crystal	symmetry	case	functional	remark	result
Mn$_3$Pt	#194	-	PBEsol	-	lowest optical phonon at the zone centre (negative if imaginary) 69.45 cm⁻¹
Au2AgNiIn2	C2	+3% biaxial strain in the (010) plane	HSE06	doubtful: it relaxed to a cell whose proportions differ from the given one's by over 8%; without LO-TO splitting	highest zone-center phonon frequency 205 cm⁻¹
LaSbTe	#62	-	r²SCAN+rVV10	-	resistivity times mean free path along worst axis 894 ×10⁻¹⁶ Ω m²
Ti$_2$Ni$_3$Ir$_3$	#47	-	r²SCAN	-	elastic constant (C44) 180 GPa; elastic constant (C55) 173 GPa; elastic constant (C66) 170 GPa
Lu$_2$Ge$_2$O$_7$	#12	-	HSE06	-	computed band gap 5.75 eV
Li$_2$CrO$_4$	#148	-	r²SCAN	-	elastic constant (C11) 70.9 GPa; elastic constant (C12) 42.5 GPa; elastic constant (C13) 31.9 GPa; elastic constant (C33) 98.3 GPa; elastic constant (C44) 16.4 GPa; elastic constant (C14) 0.6 GPa
Sc$_3$As$_2$S	#164	-	r²SCAN	-	shear modulus 65.1 GPa; Young's modulus 159 GPa; Poisson ratio 0.22; density 4.47 g/cm³; hydrostatic bulk modulus 93.6 GPa; universal anisotropy index 0.33
MoNi3Pt3	P63/m	-	r²SCAN	-	permittivity at 633 nm (ε1) -11; permittivity at 633 nm (ε2) 38
Gd3U2O10	Cm	-	r²SCAN+U shifted to the HSE06 gap	-	refractive index at long wavelengths 2.30; electronic permittivity 5.30; refractive index at 589 nm 2.50; birefringence at long wavelengths 0.052; birefringence at 589 nm 0.274; onset of direct absorption at 1 per μm 2.42 eV
montroydite (HgO)	-	-	r²SCAN+SOC	-	undoped Seebeck coefficient (900 K) -162 μV/K
wolframite-type MnMoO$_4$	#13	neutral oxygen vacancy, 4g position, fractional coordinates 0.29, 0.4, 0.05, O-rich chemical potential	r²SCAN+U	-	change of net moment 0.0 μB
Fe$_2$AgS$_3$	#14	-	HSE06	-	computed band gap 0.00 eV